Calculated properties

Q: What does PBEsol give for Ga4N2PAs (space group I-4)?
A: The cell volume is 250.3 Å³, the number of atoms in the cell is 16 and the volume per atom is 15.64 Å³.